At the r2SCAN+U shifted to the HSE06 gap level, Cs2UI2Br4 (I4/mmm) shows a photon energy hν at the 1 per micron onset of direct absorption of 3.03 eV, a theoretical E_onset − E_g of 0.04 eV, a photon energy hν at the 10 per micron onset of direct absorption of 5.00 eV, an optical absorption coefficient for vertical transitions at a wavelength of 589 nm of 0.00 per μm and an ideal solar conversion efficiency of a 0.5 micron thick PV cell without phonon-assisted absorption of 2.6 %.
According to r²SCAN, the (001) face of Ruddlesden-Popper distrontium stannate (I4/mmm) has a surface IP of 4.55 eV.
At the r2SCAN+rVV10 level, ordered TiSe0.5S1.5 (Pm) shows a mean net atomic charge of Ti from Bader analysis of 1.82 e, a mean net atomic charge of Se from Bader analysis of -0.79 e and a mean net atomic charge of S from Bader analysis of -0.95 e.
According to r2SCAN+rVV10 with HSE06 band edges, oxygen at the tellurium position in wurtzite zinc telluride has an E_ZPL (hole capture, initial charge -1) of 1.75 eV, a Franck-Condon shift d_FC for capture of a hole by a center of charge -1 of 0.07 eV, an emission peak energy for radiative hole capture in charge state -1 of 1.69 eV and a PL FWHM (300 K, hole capture, initial charge -1) of 0.14 eV.
According to r²SCAN, RuRhAl2 (P4/mmm) has a Re(ε) at 633 nm of -0.12 and an ε_2 at 633 nm of 12.
At the HSE06 with spin–orbit coupling level, CB electrons in Ba3SbBO3 (P63/mmc) shows a Seebeck coefficient (1e+18 cm⁻³ doping, 300 K) of -628 μV K⁻¹, a Seebeck coefficient (1e+19 cm⁻³ doping, 300 K) of -430 μV K⁻¹, a Seebeck coefficient (1e+20 cm⁻³ doping, 300 K) of -243 μV K⁻¹ and a Seebeck coefficient (1e+21 cm⁻³ doping, 300 K) of -93 μV K⁻¹.
At the r²SCAN level, Hf5Fe4Pd (P4/mmm) shows a modulus of elasticity in shear of 68.1 GPa, a tensile modulus of 178 GPa, a Poisson coefficient of 0.31, a density of 12.6 g/cm³, a bulk modulus under hydrostatic loading of 153 GPa and an A^U of 0.16.
At the HSE level, the complex formed by a phosphorus-on-indium antisite and a phosphorus-on-indium antisite in ZB indium(III) phosphide shows a pairing energy for P_{In}^{1+} + P_{In}^{1+} → (P_{In}–P_{In})^{2+} (positive = bound) of 1.02 eV, a pairing energy for P_{In}^{0} + P_{In}^{0} → (P_{In}–P_{In})^{0} (positive = bound) of 0.92 eV and a pairing energy for P_{In}^{0} + P_{In}^{0} + 2 e⁻ → (P_{In}–P_{In})^{2-} (positive = bound) of 1.04 eV.
At the HSE level, Yb2AlSbO6 (I4/m) shows a theoretical smallest direct gap of 0.56 eV.
According to r2SCAN+rVV10 with HSE06 band edges, neodymium at the tellurium position in beta-tellurium(IV) oxide (Pbca) (under the most favorable growth conditions for the defect) (remark: further charges may be stable) has an E_form at the VBM (q = +1) of 1.08 eV and an E_form at the VBM (q = -1) of 3.05 eV.
At the GGA-PBEsol level, ordered BaAl2Si1.5Sn0.5 (P-4m2) shows a lowest zone-center optical phonon frequency (negative if imaginary) of 56.96 cm⁻¹, a ρ_ph(300 K) in the ab plane of 15.28 micro-ohm cm, a c-axis electron-phonon resistivity at 300 K of 180.2 micro-ohm cm, an EPC constant λ of 0.525 and an electron mean free path λ (300 K) of 6.920 nm.
At the r²SCAN level, monoclinic copper germanium sulphide (Cc) shows a modulus of elasticity in shear of 37 GPa and a tensile modulus of 96 GPa.
At the r²SCAN level, ZnAl3 (R-3m) shows a temperature coefficient of resistance (TCR) at 300 K of 0.38 % per K, a specific electrical resistance at 77 K of 0.47 micro-ohm cm, a 8 nm wire resistivity at 300 K along the best of three axes of 10 micro-ohm cm, a current-weighted MFP at 300 K of 18 nm, a Drude momentum relaxation time at 300 K of 11 fs and an electronic part of the thermal conductivity at 300 K derived from the electrical resistivity via the W–F law of 190 W m⁻¹ K⁻¹.
According to r²SCAN, Fe2RhIr9 (P4/mmm) has a d_NN(Fe–Ir) of 2.68 Å, an Ir–Ir nearest-neighbor distance of 2.69 Å and a d_NN(Rh–Ir) of 2.70 Å.
At the r2SCAN+U level, NbV3O8 (Cm) shows a Weiss temperature of 129 K.
At the r²SCAN level, Zr4RhGe (I422) shows an elastic stiffness constant C11 of 195 GPa, an elastic stiffness constant C12 of 101 GPa, an elastic stiffness constant C13 of 106 GPa, an elastic stiffness constant C33 of 161 GPa, an elastic stiffness constant C44 of 45.5 GPa and an elastic stiffness constant C66 of 19.2 GPa.
At the HSE level, NbC2H6SeCl5 (Cmc21) shows a theoretical smallest direct gap of 2.60 eV and a theoretical band gap with SOC of 2.57 eV.
According to r²SCAN, ordered Co2Ge0.5Si0.5 (P4/mmm) has a density of 7.438 g/cm³, an average nearest-neighbour interatomic distance of 2.277 Å, a lattice parameter a of 3.762 Å, a lattice parameter c of 5.307 Å and an avg. NN distance at the Co site (4 neighbors) of 2.302 Å.
According to r²SCAN, ZrFe4B2 (P42/mnm) has a colour parameter L* of 79, a CIELAB a* of 0.00, a yellowness (b*) of 5 and a chroma C* of 5.
According to r2SCAN with HSE06 band edges, interstitial tantalum in thoreaulite (SnTa2O6) has a charge-state transition level (5+/4+) referenced to the VBM of 1.79 eV, a charge-state transition level (5+/4+) under the CBM of 1.24 eV, a charge-state transition level (4+/3+) referenced to the VBM of 1.96 eV and a charge-state transition level (4+/3+) under the CBM of 1.08 eV.
According to r²SCAN, AlB2-type yttrium diboride has a one-dimensional r.m.s. amplitude of vibration of yttrium atoms at 0 K of 0.033 Å and a one-dimensional r.m.s. amplitude of vibration of boron atoms at 0 K of 0.057 Å.
At the r²SCAN level, TaNb (Fd-3m) shows an unscreened free-electron (Drude) plasma energy of 8.87 eV, an energy of the lowest plasmon mode of 10.11 eV, a −ε_1/ε_2 at 633 nm of 0.16, an α_s (opaque sample) of 32 %, a daylight transmission at 10 nm thickness of 32 % and a mean imaginary dielectric constant ε₂ due to interband transitions at wavelengths of 800 to 2500 nm of 7.1.
At the AM05 level, PtSTe (F-43m) shows a mean atomic volume of 24.9 Å^3/atom.
At the r2SCAN+rVV10 level, Rb2PuO2Br4 (C2/m) shows an absolute value of the spin moment μ_S at the Pu site (SOC included) of 1.49 μB and a net μ_spin (SOC) of 1.87 μB per formula unit.
According to r2SCAN+rVV10, CsRbNaSb (P-3m1) has a mean net atomic charge of Cs from Bader analysis of 0.62 e, a mean net atomic charge of Rb from Bader analysis of 0.68 e, a mean net atomic charge of Na from Bader analysis of 0.75 e and a mean net atomic charge of Sb from Bader analysis of -2.05 e.
At the r2SCAN+rVV10 level, Rb2OsOCl5 (I4mm) shows a magnetic moment of 0.00 μ_B/atom.
According to r²SCAN, Nd2TiO5 (Pnma) (at 600 K) has a 50% thermal conductivity accumulation frequency at 100 nm grain size of 65 cm⁻¹ and a 90% thermal conductivity accumulation frequency at 100 nm grain size of 314 cm⁻¹.
At the r²SCAN level, ordered CdSn0.5Ge0.5N2 (I-4) shows a mean atomic volume of 14.3 Å^3/atom.
According to r2SCAN shifted to the HSE06 gap, Ag2AlF5 (Cmcm) has a n (E ∥ a, λ = 589 nm) of 1.63, an index of refraction for b-polarized light (589 nm) of 1.60 and a n_c(589 nm) of 1.60.
At the r²SCAN level, YPd3Al2 (P63/mmc) shows an elastic stiffness constant C11 of 219 GPa, an elastic stiffness constant C12 of 102 GPa, an elastic stiffness constant C13 of 85.2 GPa, an elastic stiffness constant C33 of 168 GPa and an elastic stiffness constant C44 of 57.6 GPa.
At the r2SCAN+rVV10 level, amorphous Ta87Ti13 oxide (remark: a learned potential made the glass) shows a density of 7.23 g/cm³.
According to r²SCAN, a neutral missing cobalt atom in MgCoGe (P4/nmm) (Co-rich regime) has a formation energy before relaxation of 1.04 eV and a ΔM_tot of 0.1 μB.